Computed values

r2SCAN+rVV10 gives LiH2Cl (Amm2) a calculated direct band gap of 6.95 eV. DFT (r2SCAN) predicts that monoclinic PdNiLa2 (P21/m) has an abs(CQ) for Pd of 99.3 MHz and a highest zero-field quadrupole resonance frequency of the Pd nuclei of 27.0 MHz. CCSD(T) embedded in RPA+ gives Co migration by the interstitial mechanism in In2O3 (bixbyite, charge +3) (remark: At the highest saddle the closed shell isn't the lowest electronic state; If the spin changes on the way, to 2 unpaired electrons, the barrier in r2SCAN in the smaller cell could be as low as 1.27 eV; If the spin changes on the way, to 4 unpaired electrons, the barrier in r2SCAN could be as low as 1.04 eV; If the spin changes on the way, to 4 unpaired electrons, the barrier in HSE06 could be as low as 0.83 eV; this method missed its lab check) an activation energy for 3D migration of 1.91 eV. DFT (r2SCAN) predicts that cubic InTi6Sb (Pm-3) has a calculated energy gap including spin-orbit interaction of 0.00 eV. DFT (r2SCAN) gives orthorhombic Al3PdCa (Pnma) a bare intraband plasma frequency ħω_p of 3.78 eV, a smallest principal value of unscreened ħω_p of 2.70 eV, a lowest-energy plasmon of 14.10 eV, a −ε′/ε″ (633 nm) of 0.18, an αs (opaque sample) of 38 % and a daylight transmission at 10 nm thickness of 25 %. DFT (r2SCAN) predicts that cubic AlCuNiTa (F-43m) has a volume-normalized absorption cross section of a small nanosphere in water (400–700 nm) of 13 μm²/μm³ and a volume-normalized absorption cross section of a small nanosphere in water (700–1350 nm) of 5.9 μm²/μm³. When Pt4LaGe12 (Im-3) is measured, the Debye temperature is 209 K. DFT (r2SCAN) gives skutterudite Pt4LaGe12 (remark: metallic, and in good metals electrons carry most of the heat) a κel at 300 K from the Wiedemann–Franz relation of 7.6 W m-1 K-1, a K/μ of 5.04, a longitudinal speed of sound of 4.04 km s⁻¹, a transverse elastic wave velocity vt of 1.60 km s⁻¹, an average elastic wave velocity vm of 1.81 km s⁻¹, a Debye temperature θD of 202 K and a minimum phonon thermal conductivity of 0.56 W m-1 K-1. DFT (r2SCAN) gives hexagonal europium triperchlorate (P63/m) a K/μ of 1.76, a longitudinal speed of sound of 3.79 km s⁻¹, a transverse elastic wave velocity vt of 2.16 km s⁻¹, an average elastic wave velocity vm of 2.40 km s⁻¹, a Debye temperature θD of 299 K and a minimum phonon thermal conductivity of 0.79 W m-1 K-1. r2SCAN with HSE06 band edges predicts that ScIr2 on diamond(001) (remark: this method failed its lab check) has an electron injection barrier of 3.97 eV and a hole injection barrier of 1.33 eV. DFT (r2SCAN) predicts that SrAlGeH (P3m1) (at 300 K) has a cutoff frequency for 50% of the phonon heat transport of 76 cm-1 and a cutoff frequency for 90% of the phonon heat transport of 133 cm-1. DFT (r2SCAN) gives the (001) facet of orthorhombic lanthanum rhodium oxide (Pnma) (outermost layer 2 O, subsurface O) a surface energy of 1.54 J/m². r2SCAN+rVV10 predicts that Hf(0001) deposited on β-NaFeO2-structured LiGaO2(010) (remark: this method failed its lab check) has a work of interfacial separation per unit area of 2.59 J/m², a Wad (capped at 2γ_metal) of 2.59 J/m² and a Young's contact angle of 79 degrees. DFT (r2SCAN) predicts that orthorhombic In2Pd5Ge (Pbam) has an E_form of -0.54 eV per atom. DFT (r2SCAN) gives NaLi3Nb4O12 (Im-3) a splitting of the top two valence bands of 0.00 eV. r2SCAN+rVV10 gives orthorhombic AgTbBaTe3 (Cmcm) (at T = 300 K) a median speed of the phonons responsible for heat conduction along the easiest heat-flow direction of 1.4 km s⁻¹ and a median phonon lifetime (heat-carrying modes, κ_max direction) of 13 ps. DFT (r2SCAN) predicts that monoclinic InZr4N (P2/m) has a bare intraband plasma frequency ħω_p of 2.25 eV, a smallest principal value of unscreened ħω_p of 1.80 eV, a −ε′/ε″ (633 nm) of 0.03, an αs (opaque sample) of 44 %, a daylight transmission at 10 nm thickness of 26 % and a mean imaginary part of the interband dielectric function from 800 to 2500 nm of 39. PET-OMAD-S (machine-learned potential) gives rhombohedral GaAg2Ba (R-3m) a bulk modulus of 44 GPa. r2SCAN + SOC gives tetragonal Ni2WC8N8 (I4/mcm) (remark: The undoped crystal's own electrons and holes change the coefficient by 10 μV/K or more up to 10¹⁸ per cm³ at 900 K, and the second set's often at heavier doping and lower temperature too. Those values hang on the gap, and on giving electrons and holes the same relaxation time. r2SCAN usually makes a gap too narrow) an intrinsic electrical conductivity in the a direction divided by the relaxation time at 600 K of 3.8e-05 ×10¹⁸ per Ω m s, an intrinsic electrical conductivity in the a direction divided by the relaxation time at 900 K of 0.0023 ×10¹⁸ per Ω m s and an undoped conductivity σ along lattice vector c divided by scattering time τ at 600 K of 7.3e-05 ×10¹⁸ per Ω m s. r2SCAN shifted to the HSE06 gap + SOC gives monoclinic Bi3SbTe6 (P21/m) a calculated E_onset − Eg of 0.04 eV, a threshold energy for direct absorption of 10 per micrometer of 0.93 eV, an α at 589 nm (direct transitions only) of 70 per μm and a limiting efficiency of a 0.5-micrometre-thick solar cell based on the direct absorption spectrum of 16.9 %. DFT (r2SCAN) predicts that Mg4Ag3Bi (R-3m) has an elastic constant C11 of 103 GPa, an elastic constant C12 of 45.2 GPa, an elastic constant C13 of 31.2 GPa, an elastic constant C33 of 75.3 GPa, an elastic constant C44 of 13.3 GPa and an elastic constant C14 of -11.3 GPa. DFT (r2SCAN) gives Hg2As3P (Pm) a crystal density of 6.80 g/cm³, an E_coh of 2.09 eV per atom and a density of states at the Fermi level of 0.11 per eV per atom. DFT (r2SCAN) predicts that Tl4SSe (C2/m) (-2.4% biaxial strain in the (010) plane) has a calculated band gap of 0.00 eV. HSE06 + SOC predicts that rhombohedral Bi2Se2S (R3m) has an effective mass of electrons of 0.18 m₀. DFT (PBEsol) gives anti-ThCr2Si2-type BiEr2O2 an average volume per atom of 19.9 Å³ per atom. r2SCAN shifted to the HSE06 gap gives monoclinic ordered Zr0.5Ti0.5IrSb (Pm) a long-wavelength refractive index of 3.73, an electronic contribution to the dielectric constant of 14.0, an index of refraction n for 589 nm light of 4.38, a long-wavelength birefringence of 0.008, an optical anisotropy Δn (589 nm) of 0.025 and a threshold energy for direct absorption of 1 per micrometer of 2.41 eV. r2SCAN+rVV10 shifted to the HSE06 gap gives monoclinic UGaCsS4 (P21/m) a calculated E_onset − Eg of 0.01 eV, a threshold energy for direct absorption of 10 per micrometer of 3.45 eV, an α at 589 nm (direct transitions only) of 0.00 per μm and a limiting efficiency of a 0.5-micrometre-thick solar cell based on the direct absorption spectrum of 14.0 %. DFT (r2SCAN) predicts that BiSF (P63mc) has a cell parameter a of 4.043 Å, a c of 9.227 Å, a crystal density of 6.612 g/cm³ and a mean NN distance of 2.557 Å. hybrid DFT (HSE06) predicts that C on O's site in amorphous ZrO2 (mean over sites) (remark: this method missed its lab check; a learned potential made the glass) has a vertical transition level (+2 → +1) relative to the valence band maximum of 4.52 eV, an EC − Et, vertical transition +2 → +1 of 0.64 eV, a vertical transition level (+1 → +2) relative to the valence band maximum of 1.66 eV, an EC − Et, vertical transition +1 → +2 of 3.55 eV, a vertical transition level (+1 → 0) relative to the valence band maximum of 4.28 eV and an EC − Et, vertical transition +1 → 0 of 0.93 eV. DFT (r2SCAN) predicts that orthorhombic Pt3Pd3Ru2 (C222) has a DOS near EF (about ±0.2 eV) of 1.295 states/eV per atom. HSE06 + SOC predicts that Mg0.125Cd0.125Zn0.75O/MgxZn1−xO (x = 0.3125), (0001) orientation, at the in-plane lattice constant of ZnO has a conduction band offset of the second layer with respect to the first layer of 0.576 eV, a calculated band gap Eg of the first layer of 2.399 eV and a calculated band gap Eg of the second layer of 3.149 eV. r2SCAN+rVV10 gives LaZn(100) covered by Co2B(211) an interface separation energy of 3.50 J/m², a minimum interfacial distance of 2.24 Å and a junction contact potential of 0.87 eV. DFT (r2SCAN) gives BaRhZn2Ga (P4/mmm) a mean Bader atomic volume of barium of 27.6 Å³, a mean Bader atomic volume of rhodium of 23.1 Å³, a mean Bader atomic volume of zinc of 20.6 Å³ and a mean Bader atomic volume of gallium of 22.2 Å³.